ScB12(100) on a GeS(001) substrate, lattice match 3
functional: r²SCAN+rVV10 with HSE06 band edges
remark: this method failed a lab check: a barrier's change between two metals on one substrate
n-type Schottky barrier: 1.47 eV
p-type Schottky barrier: 0.215 eV

Cr3Ge deposited on 6H-SiC(000-1)
functional: r²SCAN with HSE06 band edges
remark: this method failed its lab check
n-type Schottky barrier: 1.60 eV
p-type Schottky barrier: 1.30 eV

Mg2La deposited on ZnO(0001)
functional: r²SCAN with HSE06 band edges
remark: this method failed its lab check
n-type Schottky barrier: 0.12 eV
p-type Schottky barrier: 2.38 eV

Im-3m Nb(110) on Cmc21 Si2N2O(110)
functional: r²SCAN+rVV10 with HSE06 band edges
remark: this method failed a lab check: a barrier's change between two metals on one substrate
n-type Schottky barrier: 3.27 eV
p-type Schottky barrier: 3.38 eV

P6/mmm TaB2(0001) on P63/mmc MoS2(0001)
functional: r²SCAN+rVV10 with HSE06 band edges
remark: this method failed a lab check: a barrier's change between two metals on one substrate
n-type Schottky barrier: 0.76 eV
p-type Schottky barrier: 0.68 eV

PdSi(001)/Si(111) interface with P substituted for Si, 1.3×10¹⁴/cm²
functional: DFT-HSE06
remark: a nearly equal site gives another shift; an idealized interface; the same calculation in r2SCAN failed its lab check
electron injection barrier at the contact: 0.76 eV
Schottky barrier height for holes: 0.39 eV

ErPt3 deposited on GaN(10-10)
functional: r²SCAN with HSE06 band edges
remark: this method failed its lab check; 4f levels left out
n-type Schottky barrier: 1.09 eV
p-type Schottky barrier: 2.06 eV

monolayer HfS2 on Co(0001)
functional: r²SCAN+rVV10 with HSE06 band edges
remark: this method failed a lab check: a barrier's change between two contacts, against spectra
n-type Schottky barrier: 0.310 eV
p-type Schottky barrier: 1.74 eV

Pm-3m TbHg(110) on I41/amd YPO4(110)
functional: r²SCAN+rVV10 with HSE06 band edges
remark: this method failed a lab check: a barrier's change between two metals on one substrate; 4f levels left out
n-type Schottky barrier: 2.37 eV
p-type Schottky barrier: 5.50 eV

NiAl(110) bonded to Al-terminated LiAlO2(101) (γ-LiAlO2 type)
functional: r²SCAN+rVV10 with HSE06 band edges
n-type Schottky barrier: 2.81 eV

Mo3Ge deposited on Si(100)
functional: r²SCAN with HSE06 band edges
n-type Schottky barrier: 0.68 eV
p-type Schottky barrier: 0.44 eV

Tl(0001) bonded to Sc2O3(110) (bixbyite type)
functional: r²SCAN+rVV10 with HSE06 band edges
n-type Schottky barrier: 2.12 eV

TaO2(110) on a SrTiO3(100) substrate
functional: r²SCAN+rVV10 with HSE06 band edges
remark: this method failed a lab check: a barrier's change between two metals on one substrate
n-type Schottky barrier: 0.136 eV
p-type Schottky barrier: 3.20 eV

Ta3AlC2(0001) on a SrAgP(10-10) substrate
functional: r²SCAN+rVV10 with HSE06 band edges
remark: this method failed a lab check: a barrier's change between two metals on one substrate
n-type Schottky barrier: 1.00 eV
p-type Schottky barrier: -0.06 eV

PtSb(10-10) on a CdP2(100) substrate
functional: r²SCAN+rVV10 with HSE06 band edges
remark: this method failed a lab check: a barrier's change between two metals on one substrate
n-type Schottky barrier: 1.10 eV
p-type Schottky barrier: 1.02 eV

Co2B(110) on a hexagonal CdSe(10-10) substrate
functional: r²SCAN+rVV10 with HSE06 band edges
remark: this method failed a lab check: a barrier's change between two metals on one substrate
n-type Schottky barrier: 0.14 eV
p-type Schottky barrier: 1.32 eV